Simulation summary

compound & space group & theory & result \\
\hline
CaLa5In4 & P4/mmm, tetragonal & DFT-r2SCAN & electrons per atom (filled shells, In 5p) 2.0; band centre from the Fermi level (filled shells, In 5p) -1.44 eV \\
Ca6SeS5 & C2/m, monoclinic & DFT-r2SCAN & electrons per atom (filled shells, Se 4p) 5.4; band centre from the valence band top (filled shells, Se 4p) -1.24 eV; electrons per atom (filled shells, S 3p) 5.4; band centre from the valence band top (filled shells, S 3p) -1.51 eV \\
ScCu4Si2 & P42/mnm, tetragonal & DFT-r2SCAN & electrons per atom (filled shells, Sc 3d) 2.0; band centre from the Fermi level (filled shells, Sc 3d) -2.08 eV; electrons per atom (filled shells, Cu 3d) 9.7; band centre from the Fermi level (filled shells, Cu 3d) -3.63 eV; electrons per atom (filled shells, Si 3p) 3.5; band centre from the Fermi level (filled shells, Si 3p) -3.56 eV \\
LaMg2In2 & I4/mmm, tetragonal & DFT-r2SCAN & electrons per atom (filled shells, In 5p) 3.0; band centre from the Fermi level (filled shells, In 5p) -1.92 eV \\